r²SCAN gives Ni2USi2 (I4/mmm) a net magnetization of 0.0 μ_B/atom.
r2SCAN+SOC gives MgBa3Ge2 (Ibam) (remark: The undoped crystal's own electrons and holes change the coefficient by 10 μV/K or more up to 10¹⁹ per cm³ at 600 K and up to 10²⁰ at 900 K, and the second set's often at heavier doping and lower temperature too. Those values, of which some even have their sign reversed, hang on the gap, and on giving electrons and holes the same relaxation time. r2SCAN usually makes a gap too narrow. HSE06 gives these bands a gap of 0.46 eV) a thermoelectric power of the undoped crystal at 300 K of -174 uV/K, a thermoelectric power of the undoped crystal at 600 K of -111 uV/K and a thermoelectric power of the undoped crystal at 900 K of -94 uV/K.
r²SCAN gives U3MgK4N8 (R-3m) a K 3p orbital occupancy per atom of 6.0, a centroid of the occupied K 3p PDOS (E_VBM = 0) of -13.96 eV, a U 6d orbital occupancy per atom of 2.1, a centroid of the occupied U 6d PDOS (E_VBM = 0) of -2.64 eV, a U 5f orbital occupancy per atom of 2.6 and a centroid of the occupied U 5f PDOS (E_VBM = 0) of -1.24 eV.
vdW-DF3-opt2 gives CaPbTe2 (P4/mmm) a computed minimum direct band gap of 1.015 eV.
r²SCAN predicts that V4Cr3Ni (Pmmm) has an electric field gradient (EFG) Vzz at nickel nuclei of 2.42 ×10²¹ V/m², a ηQ(Ni) of 0.35, a magnitude of CQ(Ni) of 9.47 MHz and a frequency of the uppermost Ni NQR line of 4.83 MHz.
r²SCAN predicts that Y2CoGe (Amm2) has a formation enthalpy of -0.5 eV per atom.
GGA-PBEsol gives NbZnF6 (P312) (5 GPa) a cell volume per atom of 12 Å³ per atom.
r²SCAN gives Ir2GeSb (Pmc21) a Sb 5s orbital occupancy per atom of 1.5, a centroid of the occupied Sb 5s PDOS (EF = 0) of -10.55 eV, a Sb 5p orbital occupancy per atom of 3.1 and a centroid of the occupied Sb 5p PDOS (EF = 0) of -4.71 eV.
r2SCAN+U predicts that IrCrO4 (Cmmm) has a mean Bader charge on chromium atoms of 1.98 e, a mean Bader charge on iridium atoms of 2.02 e and a mean Bader charge on oxygen atoms of -1.00 e.
r²SCAN predicts that the Ge(Si)-C(Si) complex in 4H-SiC has a lowest calculated energy vs. the NN pair (charge 0, separation 4.36 Å) of 0.08 eV.
r²SCAN gives the (100) facet of Al2Ga2Yb (I4/mmm) (thickness t = 8.3 Å) (remark: doubtful) a DOS within ~0.2 eV of EF of 1.305 states/eV per atom.
r²SCAN gives Sn4Ag4Sc3 (Immm) a colour parameter L* of 78, a CIE a* of -1, a CIELAB b* (+ yellow, − blue) of 1 and a chroma C* of 1.
r²SCAN predicts that Pt2Ni3La (Cmmm) has a Ni-site μ_spin magnitude (incl. SOC) of 0.53 μ_B, a Pt-site μ_spin magnitude (incl. SOC) of 0.14 μ_B and a net spin moment with SOC of 1.53 μB per formula unit.
r²SCAN predicts that RuY (P6_3/mmc) has a volume-normalised absorption cross-section of a small spherical particle in water over 400–700 nm of 9.8 μm²/μm³ and a volume-normalised absorption cross-section of a small spherical particle in water over 700–1350 nm of 4.8 μm²/μm³.
HSE predicts that the (110) facet of Bi2P4O13 (C2/c) (terminated by 2 O over Bi2O4, from the bulk band edges) has a VBM depth below vacuum of 8.8 eV.
r2SCAN+U gives SnNiLa2O6 (R-3) a density of states effective mass for electrons of 3.1 m₀, an effective density of states for electrons at T = 300 K of 1.4e+20 per cm³, a gap to the next-higher conduction band in the same spin channel of 0.32 eV, a valence-band hole effective mass of 1.1 m₀, a density of states effective mass of holes of 2.3 m₀ and an effective density of states in the valence band at 300 K of 8.8e+19 per cm³.